{"compound": "Hf2V3Cr intermetallic", "space_group": "R-3m", "method": "r2SCAN + spin-orbit coupling", "MAE per unit volume [MJ/m³]": 4.28, "magneto-crystalline anisotropy energy E_MCA [meV per magnetic atom]": 0.66, "anisotropy field [T]": 45, "magnetic hardness parameter √(K/(μ₀M_s²))": 9.73, "upper limit of the energy product [kJ/m³]": 11, "spin magnetization [T]": 0.24}
{"compound": "LaCo2Al intermetallic", "space_group": "P63/mmc", "method": "r2SCAN + spin-orbit coupling", "MAE per unit volume [MJ/m³]": -1.16, "magneto-crystalline anisotropy energy E_MCA [meV per magnetic atom]": -0.29, "spin magnetization [T]": 0.45}
{"compound": "Ni4Rh3Ir2 intermetallic", "space_group": "C2/m", "method": "r2SCAN + spin-orbit coupling", "MAE per unit volume [MJ/m³]": 4.62, "magneto-crystalline anisotropy energy E_MCA [meV per magnetic atom]": 0.55, "anisotropy field [T]": 19, "magnetic hardness parameter √(K/(μ₀M_s²))": 3.86, "upper limit of the energy product [kJ/m³]": 77, "spin magnetization [T]": 0.62}
{"compound": "ScZrCoRu", "space_group": "F-43m", "method": "r2SCAN + spin-orbit coupling", "MAE per unit volume [MJ/m³]": -0.65, "magneto-crystalline anisotropy energy E_MCA [meV per magnetic atom]": -0.27}
{"compound": "LaYRu4 intermetallic", "space_group": "R3m", "method": "r2SCAN + spin-orbit coupling", "MAE per unit volume [MJ/m³]": 0.66, "magneto-crystalline anisotropy energy E_MCA [meV per magnetic atom]": 0.15}
{"compound": "MnPO4", "space_group": "C2/c", "method": "r2SCAN + spin-orbit coupling", "MAE per unit volume [MJ/m³]": 1.36, "magneto-crystalline anisotropy energy E_MCA [meV per magnetic atom]": 0.56, "anisotropy field [T]": 4.9, "magnetic hardness parameter √(K/(μ₀M_s²))": 1.86, "upper limit of the energy product [kJ/m³]": 99, "spin magnetization [T]": 0.70}
{"compound": "Ba2Mn2Sb2O", "space_group": "P63/mmc", "method": "r2SCAN + spin-orbit coupling", "MAE per unit volume [MJ/m³]": 0.32, "magneto-crystalline anisotropy energy E_MCA [meV per magnetic atom]": 0.19}
{"compound": "LaFe2Ga2B", "space_group": "P4/mmm", "method": "r2SCAN + spin-orbit coupling", "MAE per unit volume [MJ/m³]": 0.56, "magneto-crystalline anisotropy energy E_MCA [meV per magnetic atom]": 0.16}
{"compound": "Nb2MnIr5", "space_group": "Amm2", "method": "r2SCAN + spin-orbit coupling", "MAE per unit volume [MJ/m³]": 2.68, "magneto-crystalline anisotropy energy E_MCA [meV per magnetic atom]": 2.0}
{"compound": "BaTiCuAs2 (barium titanium copper arsenide)", "space_group": "I-4m2", "method": "r2SCAN + spin-orbit coupling", "MAE per unit volume [MJ/m³]": -0.10, "magneto-crystalline anisotropy energy E_MCA [meV per magnetic atom]": -0.072, "spin magnetization [T]": 0.08}
{"compound": "LaFePdSi2 (lanthanum iron palladium silicide)", "space_group": "I-4m2", "method": "r2SCAN + spin-orbit coupling", "MAE per unit volume [MJ/m³]": 0.38, "magneto-crystalline anisotropy energy E_MCA [meV per magnetic atom]": 0.21}
{"compound": "YMnSi2 (yttrium manganese silicide)", "space_group": "Cmcm", "method": "r2SCAN + spin-orbit coupling", "MAE per unit volume [MJ/m³]": 0.76, "magneto-crystalline anisotropy energy E_MCA [meV per magnetic atom]": 0.32}
{"compound": "Ti2Se3 (titanium selenide)", "space_group": "R-3c", "method": "r2SCAN + spin-orbit coupling", "MAE per unit volume [MJ/m³]": 0.13, "magneto-crystalline anisotropy energy E_MCA [meV per magnetic atom]": 0.041, "anisotropy field [T]": 1.4, "magnetic hardness parameter √(K/(μ₀M_s²))": 1.78, "upper limit of the energy product [kJ/m³]": 10, "spin magnetization [T]": 0.22}
{"compound": "Cs2TaCl6 (cesium tantalum chloride)", "space_group": "Fm-3m", "method": "r2SCAN + spin-orbit coupling", "MAE per unit volume [MJ/m³]": -2.93, "magneto-crystalline anisotropy energy E_MCA [meV per magnetic atom]": -4.9}
{"compound": "Cr(BF4)2", "space_group": "C2/m", "method": "r2SCAN + spin-orbit coupling", "MAE per unit volume [MJ/m³]": 0.28, "magneto-crystalline anisotropy energy E_MCA [meV per magnetic atom]": 0.22}
{"compound": "IrPtCu2 intermetallic", "space_group": "R-3m", "method": "r2SCAN + spin-orbit coupling", "MAE per unit volume [MJ/m³]": -5.08, "magneto-crystalline anisotropy energy E_MCA [meV per magnetic atom]": -1.7, "spin magnetization [T]": 0.10}
{"compound": "FeGaTeO6", "space_group": "P-31c", "method": "r2SCAN + spin-orbit coupling", "MAE per unit volume [MJ/m³]": -0.32, "magneto-crystalline anisotropy energy E_MCA [meV per magnetic atom]": -0.19}
{"compound": "Y3Co2Ni7 intermetallic", "space_group": "R-3m", "method": "r2SCAN + spin-orbit coupling", "MAE per unit volume [MJ/m³]": 1.57, "magneto-crystalline anisotropy energy E_MCA [meV per magnetic atom]": 0.84, "anisotropy field [T]": 13, "magnetic hardness parameter √(K/(μ₀M_s²))": 4.45, "upper limit of the energy product [kJ/m³]": 20, "spin magnetization [T]": 0.32}
{"compound": "BaMnSi (barium manganese silicide)", "space_group": "Cmcm", "method": "r2SCAN + spin-orbit coupling", "MAE per unit volume [MJ/m³]": 0.31}
{"compound": "CaMn3Ge2 (calcium manganese germanide)", "space_group": "P63/mmc", "method": "r2SCAN + spin-orbit coupling", "MAE per unit volume [MJ/m³]": 0.66, "magneto-crystalline anisotropy energy E_MCA [meV per magnetic atom]": 0.15, "anisotropy field [T]": 5.0, "magnetic hardness parameter √(K/(μ₀M_s²))": 2.72, "upper limit of the energy product [kJ/m³]": 22, "spin magnetization [T]": 0.34}
{"compound": "Mn2C (manganese carbide)", "space_group": "P-31m", "method": "r2SCAN + spin-orbit coupling", "MAE per unit volume [MJ/m³]": 0.88, "magneto-crystalline anisotropy energy E_MCA [meV per magnetic atom]": 0.086, "magnetic hardness parameter √(K/(μ₀M_s²))": 0.53, "upper limit of the energy product [kJ/m³]": 772, "spin magnetization [T]": 1.97}
{"compound": "Zr2V3Fe", "space_group": "R-3m", "method": "r2SCAN + spin-orbit coupling", "MAE per unit volume [MJ/m³]": -0.72, "magneto-crystalline anisotropy energy E_MCA [meV per magnetic atom]": -0.11, "spin magnetization [T]": 0.14}
{"compound": "CrRhIr6 intermetallic", "space_group": "P4/mmm", "method": "r2SCAN + spin-orbit coupling", "MAE per unit volume [MJ/m³]": 0.65, "magneto-crystalline anisotropy energy E_MCA [meV per magnetic atom]": 0.45}
{"compound": "Tl2SrCrCl6", "space_group": "P-1", "method": "r2SCAN + spin-orbit coupling", "MAE per unit volume [MJ/m³]": 0.22, "magneto-crystalline anisotropy energy E_MCA [meV per magnetic atom]": 0.38, "spin magnetization [T]": 0.17}
{"compound": "VPt6Sb (vanadium platinum antimonide)", "space_group": "P4/mmm", "method": "r2SCAN + spin-orbit coupling", "MAE per unit volume [MJ/m³]": 3.48, "magneto-crystalline anisotropy energy E_MCA [meV per magnetic atom]": 2.7, "spin magnetization [T]": 0.19}
{"compound": "YFe2BC", "space_group": "Cmcm", "method": "r2SCAN + spin-orbit coupling", "MAE per unit volume [MJ/m³]": 1.32, "magneto-crystalline anisotropy energy E_MCA [meV per magnetic atom]": 0.25}
{"compound": "Tl2MnAs2S5", "space_group": "Cmce", "method": "r2SCAN + spin-orbit coupling", "MAE per unit volume [MJ/m³]": 0.045, "magneto-crystalline anisotropy energy E_MCA [meV per magnetic atom]": 0.070}
{"compound": "RaMnF4 (radium manganese fluoride)", "space_group": "Cmc21", "method": "r2SCAN + spin-orbit coupling", "MAE per unit volume [MJ/m³]": 0.0034, "magneto-crystalline anisotropy energy E_MCA [meV per magnetic atom]": 0.0021}
{"compound": "MgMnSc2O6 (magnesium manganese scandium oxide)", "space_group": "R-3", "method": "r2SCAN + spin-orbit coupling", "MAE per unit volume [MJ/m³]": -0.055, "magneto-crystalline anisotropy energy E_MCA [meV per magnetic atom]": -0.036, "spin magnetization [T]": 0.33}
{"compound": "Mg2CrTiN4 (magnesium chromium titanium nitride)", "space_group": "P2/m", "method": "r2SCAN + spin-orbit coupling", "MAE per unit volume [MJ/m³]": 0.24, "magneto-crystalline anisotropy energy E_MCA [meV per magnetic atom]": 0.11, "anisotropy field [T]": 2.0, "magnetic hardness parameter √(K/(μ₀M_s²))": 1.79, "upper limit of the energy product [kJ/m³]": 19, "spin magnetization [T]": 0.31}
{"compound": "FeRh9Pt2 intermetallic", "space_group": "P4/mmm", "method": "r2SCAN + spin-orbit coupling", "MAE per unit volume [MJ/m³]": -0.45, "magneto-crystalline anisotropy energy E_MCA [meV per magnetic atom]": -0.46, "spin magnetization [T]": 0.29}
{"compound": "Ba3CoMn2O9 (barium cobalt manganese oxide)", "space_group": "C2/m", "method": "r2SCAN + spin-orbit coupling", "MAE per unit volume [MJ/m³]": 0.30, "magneto-crystalline anisotropy energy E_MCA [meV per magnetic atom]": 0.12}